TaMn2In (P4/mmm)
functional: r²SCAN
remark: doubtful
cell volume: 67.30 Å³
number of atoms in the cell: 4
volume per atom: 16.82 Å³

hexagonal Ni6BSi2 (P-62m, #189)
functional: GGA-PBE
cell volume (Z = 1): 93.04 Å³
volume per atom: 10.34 Å³

UCu2Ge2 (I4/mmm)
functional: r²SCAN
cell volume (Z = 2): 171.1 Å³
volume per atom: 17.11 Å³

HgZn4SeTe4 (R3m)
functional: Stillinger-Weber (force field)
cell volume (hexagonal axes, 30 atoms): 843.0 Å³
volume per atom: 28.10 Å³